| formula | space group | case | method | mean distance between the dopant and its 3 nearest neighbours [Å] | per-atom volume change ΔV/V_0 [%] |
|---|---|---|---|---|---|
| trigonal Ga5Al3Se5S3 | P3m1 | S-site I (I_S) (site 2 of 3), doped with 16.7% iodine | r2SCAN+D3(BJ) | 2.870 | 1.859 |